Computed values

## MoSrO4 (space group Cmcm)
r2SCAN results
hole mass along the a-axis: 3.4 m_e
effective hole mass parallel to b: 4.1 m_e
hole effective mass along the c axis: 10 m_e

## Y2IrCu3Ge4 (space group P-4m2)
r2SCAN results
reflectance (λ = 450 nm): 53 %
reflectance (λ = 550 nm): 50 %
reflectance (λ = 633 nm): 54 %
reflectance (λ = 650 nm): 55 %

## Bi2W3O16Te2 (space group C2/c)
r2SCAN shifted to the HSE06 gap results
n (λ = 589 nm, E nearly ⊥ ab): 2.31
index of refraction along b at a wavelength of 589 nm: 2.36
589 nm refractive index along an indicatrix axis inclined at 7° to a: 2.39

## (001)-oriented YNaS4 surface (space group P4/nbm), against: TiO2
HSE06, with the vacuum from r2SCAN+rVV10 results
E_vac − E_VBM (HSE06): 2.49 eV
depth of the HSE06 conduction band minimum below the vacuum level: 0.60 eV